Formula & Space group & Theory & Mean atomic volume [Å³ per atom] \\
\hline
Ca$_2$Pt$_2$AsP & Pmc2$_1$ & r²SCAN & 21 \\